Calculated properties

Ba$_2$AlTaO$_6$ (Fm-3m, no. 225), temperature: 300 by Boltzmann equation in r2SCAN -> κ$_l$,avg (300 K, phonon BTE, r2SCAN) 8.77 W/(m·K), κ$_{lat}$ along the lowest-conductivity axis (T = 300 K, r²SCAN) 8.80 W/(m·K), κ$_L$,max/κ$_L$,min at 300 K (r2SCAN, BTE) 1.00, average relative linewidth ⟨Γ/ω⟩ at 300 K from the r2SCAN phonon Boltzmann equation 1.76 %, wave-like tunneling fraction of the lattice thermal conductivity at 300 K from the Boltzmann transport equation with r2SCAN 4.24 %
Sr$_2$HfSe$_4$ (Pbam, no. 55), temperature: 300 by Boltzmann equation in r2SCAN+rVV10 -> κ$_l$,avg (300 K, phonon BTE, r2SCAN) 1.56 W/(m·K), lattice contribution to the thermal conductivity along the least conducting axis at 300 K, calculated by solving the BTE with the r²SCAN functional 0.86 W/(m·K), κ$_L$,max/κ$_L$,min at 300 K (r2SCAN, BTE) 2.88, average relative linewidth ⟨Γ/ω⟩ at 300 K from the r2SCAN phonon Boltzmann equation 6.26 %, wave-like tunneling fraction of the lattice thermal conductivity at 300 K from the Boltzmann transport equation with r2SCAN 16.00 %